Calculated properties

According to r²SCAN+rVV10, the ordered AgInSe0.5S1.5 (110) surface (C2) (terminated by Ag over S, from the bulk band edges) has a surface electron affinity (EA) of 4.94 eV. According to r2SCAN, Cu in contact with N-terminated diamond(001) has an interfacial energy γ of 3.27 J/m2. At the r²SCAN+rVV10 level, LuSeI (Pmmn) shows an a-axis electron effective mass of 0.33 m0, an effective electron mass in the b direction of 1.2 m0 and an electron effective mass along the c axis of 1.3 m0. At the r2SCAN level, NaBaAgH4 (P3m1) shows a mean atomic volume of 15.5 Å³ per atom. At the r2SCAN level, orthorhombic CdP2 shows a Cd 4d electron count per atom (filled states) of 10, a mean energy of the filled cadmium 4d states measured from the valence band edge of -8.38 eV, a P 3p electron count per atom (filled states) of 3.8 and a mean energy of the filled phosphorus 3p states measured from the valence band edge of -3.36 eV. At the r²SCAN+rVV10 with HSE06 band edges level, the Br self-interstitial in ThNBr (P4/nmm) (optimal growth conditions for forming the defect) shows a formation energy in the +1 charge state with the Fermi level at the valence band maximum of 4.48 eV, a formation energy in the 0 charge state with the Fermi level at the valence band maximum of 5.01 eV and a formation energy in the -1 charge state with the Fermi level at the valence band maximum of 5.69 eV. At the r2SCAN level, the TiFe6Ge6 (0001) surface (P6/mmm) (terminated by half a layer of Ge over Ge) shows a magnetization integrated within the sphere around each topmost Fe atom of 2.68 μ_B. At the HSE06 level, CePaC2 (R-3m) shows an E_f of -0.41 eV per atom. At the r2SCAN level, the tetragonal U3Si (001) surface (terminated by 2 U over USi) shows a workfunction of 3.45 eV. At the r2SCAN level, LaRhBi (P-62m) shows a magnitude of e²qQ/h at the Bi site of 267 MHz and a highest Bi NQR frequency of 44.1 MHz. According to r²SCAN+rVV10, C9H11MnN9O2 (C2/c) has a total magnetic moment per atom of 0.16 μ_B/atom. According to r²SCAN+rVV10, C10H11BrO (P21) has an average Bader volume of C of 9.8 Å³, an average Bader volume of H of 6.2 Å³, an average Bader volume of O of 15.2 Å³ and an average Bader volume of Br of 33.8 Å³. At the r2SCAN level, Sc2Au (Pnma) (remark: metallic, and in good metals electrons carry most of the heat) shows a K/G of 2.51, a longitudinal speed of sound of 4.31 km s⁻¹, a transverse sound velocity of 2.20 km s⁻¹, an average elastic wave velocity v_m of 2.46 km s⁻¹, a Debye temperature of 265 K and a minimum lattice thermal conductivity κ_min of 0.63 W/(m K). According to r2SCAN, SrCaRu2Ge2 (P4mm) has a worst-axis ρ_0λ of 150 ×10⁻¹⁶ Ω m². At the HSE06 level, Mg3Ga2O6 (R3m) (fixed Mg3In2O6 cell) (remark: doubtful) shows an orientationally averaged effective hole mass (harmonic average) of 2.775 m0. According to r2SCAN, Mg7Zn2 (P-3m1) has an elastic stiffness constant C11 of 68.5 GPa, an elastic stiffness constant C12 of 45.9 GPa, an elastic stiffness constant C13 of 20.5 GPa, an elastic stiffness constant C33 of 89.3 GPa, an elastic stiffness constant C44 of 13.4 GPa and an elastic stiffness constant C14 of 7.2 GPa. According to G0W0 with spin-orbit coupling, Cs9PTe3 (Pm-3m) has a calculated E_g of 1.56 eV. At the HISS level, ordered Mg0.2Cd0.4Zn0.4Te (I-4m2) shows a conduction-band effective mass of 0.14 m0. According to r2SCAN, In5Ga5Bi (P-6m2) has a mean atoms-in-molecules (AIM) charge on In of 0.22 e, a mean atoms-in-molecules (AIM) charge on Ga of -0.15 e and a mean atoms-in-molecules (AIM) charge on Bi of -0.34 e. At the r2SCAN level, KCo2As2 (I4/mmm) shows a resistivity ρ at 300 K of 23.3 micro-ohm cm. According to r2SCAN, CoSn2Si2 (P1) has a mean atomic volume of 21.9 Å³ per atom. According to r²SCAN+rVV10, In2(O2)F6 (Fmmm) has a mean atomic volume of 16.9 Å³ per atom. At the r²SCAN + SOC level, holes in CsMo3Se3 (P63/m) (remark: The undoped crystal's own electrons and holes change the coefficient by 10 μV/K or more up to 10²⁰ per cm³ at 300 K, up to 10²⁰ at 600 K and up to 10²⁰ at 900 K, and the second set's often at heavier doping and lower temperature too. Those values, of which some even have their sign reversed, hang on the gap, and on giving electrons and holes the same relaxation time. r2SCAN usually makes a gap too narrow. HSE06 gives these bands a gap of 0.02 eV) shows a highest power factor normalised by the relaxation time at 600 K of 0.82 ×10¹⁰ W/(m K² s) and a highest power factor normalised by the relaxation time at 900 K of 0.060 ×10¹⁰ W/(m K² s). According to r²SCAN+U, Ni5Te2O12 (C2) has a bulk modulus B of 119 GPa. According to r²SCAN+rVV10, the Li2BeZnGa2As4 (114) surface (P-4m2) has a valence band maximum below the vacuum level of 4.51 eV. According to HSE06, InAlAs2 (R3m) has a calculated E_g of 1.33 eV. According to r2SCAN, Ti2N (R-3m) has a nearest-neighbour Ti–N distance of 2.07 Å. According to r2SCAN, BaB2O4 (Pbcn) has an α_e of 2.91, a polaron binding energy E_pol (electron) of 160 meV, a m*_pol (electron) of 1.0 m0, a Fröhlich polaron coupling constant for holes of 8.77 and an effective longitudinal optical phonon frequency of 52 meV. At the r2SCAN level, AgAsSeO6 (P312) shows a root-mean-square displacement of Ag along one axis at 298 K of 0.123 Å, a root-mean-square displacement of As along one axis at 298 K of 0.076 Å, a root-mean-square displacement of Se along one axis at 298 K of 0.074 Å and a root-mean-square displacement of O along one axis at 298 K of 0.088 Å. According to r²SCAN+U, Ba4Mn3CmO12 (C2/m) has a splitting between the top valence band and the next same-spin band of 0.13 eV. According to r²SCAN+rVV10, NdGa2(10-12)/BaHCl(001) (remark: this method failed a lab check: work of separation) has a work of interfacial separation of 0.61 J/m2. At the r2SCAN level, Hf2GeSb (P63/mmc) shows a L* value of 74, a colour parameter a* of -3, a colour coordinate b* of 3 and a C* of 4.